DFT results

When the ordered inverse spinel Mg2O4Ti(1 1 0) surface is calculated with r2SCAN, the surface energy γ is 1.2 J m-2.

When Co6Mn5Si (space group #71) is calculated with r2SCAN, the elastic shear modulus is 128 GPa, the Young's modulus (Y) is 321 GPa, the negative ratio of transverse to axial strain is 0.25, the mass density is 8.06 g/cm3, the inverse volume compressibility is 215 GPa and the universal anisotropy index A^U is 0.49.

We ran r2SCAN on LaSSe (space group #139) and found that its DOS-weighted average of E − EF over occupied S 3p states is -3.26 eV.

We ran HSE06 on FeGaAl (space group I4mm) (at 2 GPa) and found that its computed band gap is 0.9 eV.